First-principles data

| formula | symmetry | theory | remark | result |
|---|---|---|---|---|
| orthorhombic TiFeSi | Amm2, no. 38 | r2SCAN meta-GGA | - | magnetic moment 0.00 μB/formula unit |
| rhombohedral LiRuF6 | R-3, no. 148 | rVV10+U | other calculations of this phase find no net moment | magnetic moment 3.00 μB/formula unit |
| cubic K6AuO2I | Fm-3m, no. 225 | r²SCAN+rVV10 | - | net moment 0.00 μB/formula unit |
| tetragonal Pt4CoNi | P4/nmm, no. 129 | r2SCAN meta-GGA | another spin order may be lower | total magnetic moment 4.47 μB per formula unit |